Zr2Co3Zn [R-3m, no. 166] by r2SCAN meta-GGA -> PDOS(EF) of zirconium 4d orbitals per eV per atom of Zr 1.29, PDOS(EF) of cobalt 3d orbitals per eV per atom of Co 0.87, PDOS(EF) of zinc 3d orbitals per eV per atom of Zn 0.028
Ag2Cu2AsO6 [C2/m] by r2SCAN+U -> PDOS(EF) of silver 4d orbitals per eV per atom of Ag 0.56, PDOS(EF) of copper 3d orbitals per eV per atom of Cu 0.29, PDOS(EF) of arsenic 4s orbitals per eV per atom of As 0.002, PDOS(EF) of arsenic 4p orbitals per eV per atom of As 0.010, PDOS(EF) of oxygen 2p orbitals per eV per atom of O 0.41
CuRh2O4 [Fd-3m, no. 227] by r2SCAN+U -> PDOS(EF) of copper 3d orbitals per eV per atom of Cu 1.13, PDOS(EF) of rhodium 4d orbitals per eV per atom of Rh 1.10, PDOS(EF) of oxygen 2p orbitals per eV per atom of O 0.38
Mg2Au5 [C2/c] by r2SCAN meta-GGA -> PDOS(EF) of gold 5d orbitals per eV per atom of Au 0.058
NdCrOSe2 [C2/m, no. 12] by r2SCAN meta-GGA -> PDOS(EF) of neodymium 5d orbitals per eV per atom of Nd 0.014, PDOS(EF) of chromium 3d orbitals per eV per atom of Cr 0.18, PDOS(EF) of oxygen 2p orbitals per eV per atom of O 0.002, PDOS(EF) of selenium 4p orbitals per eV per atom of Se 0.046
CaYMgZn [P4mm, no. 99] by r2SCAN meta-GGA -> PDOS(EF) of calcium 3d orbitals per eV per atom of Ca 0.64, PDOS(EF) of yttrium 4d orbitals per eV per atom of Y 1.01, PDOS(EF) of zinc 3d orbitals per eV per atom of Zn 0.010
CaGaGe [C2/m, no. 12] by r2SCAN meta-GGA -> PDOS(EF) of calcium 3d orbitals per eV per atom of Ca 0.20, PDOS(EF) of gallium 4s orbitals per eV per atom of Ga 0.066, PDOS(EF) of gallium 4p orbitals per eV per atom of Ga 0.16, PDOS(EF) of germanium 4s orbitals per eV per atom of Ge 0.029, PDOS(EF) of germanium 4p orbitals per eV per atom of Ge 0.16
Ca4Cu3Al [Pmm2, no. 25] by r2SCAN meta-GGA -> PDOS(EF) of calcium 3d orbitals per eV per atom of Ca 0.51, PDOS(EF) of copper 3d orbitals per eV per atom of Cu 0.068, PDOS(EF) of aluminum 3p orbitals per eV per atom of Al 0.90